Computed values

r²SCAN shifted to the HSE06 gap run on cubic double perovskite Pb2MgWO6 finished: direct optical absorption onset E_onset at 10 μm⁻¹ = 4.41 eV, α at 589 nm (direct transitions only) = 0.00 per μm, theoretical maximum power conversion efficiency of a 0.5 μm thick solar cell from direct absorption = 0.0 %